| crystal | symmetry | functional | result |
|---|---|---|---|
| C12H26Cl4N2O2Pt | P-1, #2 | r2SCAN+rVV10 | ΔE_f -0.3 eV atom⁻¹ |
| Fe2La6Mg | Immm, #71 | r2SCAN | avg. Bader vol. (La) 32.0 Å3; avg. Bader vol. (Mg) 34.3 Å3; avg. Bader vol. (Fe) 25.3 Å3 |
| S3Ta | C2/m, #12 | r2SCAN+rVV10 | phonon cutoff frequency 501 cm⁻¹; DOS-weighted average phonon frequency ω_av 253 cm⁻¹; Debye temperature from the mean lattice vibrational frequency 485 K; max. phononic bandgap width 61 cm⁻¹; energy of zero-point lattice vibrations 47.0 meV atom⁻¹; isochoric specific heat capacity (298 K) 0.313 J/(g K) |
| K4Ge(P2S6)2 | C2/c | revPBE+D3 | ΔE_f -0.7 eV atom⁻¹ |